Computed values

We ran DFT-PBEsol on tetragonal ordered Zr0.5Ti0.5N [P4/mmm] and found that its density is 6.478 g/cm^3, its mean distance to the closest neighbouring atom is 2.200 Å, its mean nearest-neighbour (NN) distance of titanium for a coordination number of 6 is 2.204 Å and its mean nearest-neighbour (NN) distance of zirconium for a coordination number of 6 is 2.204 Å.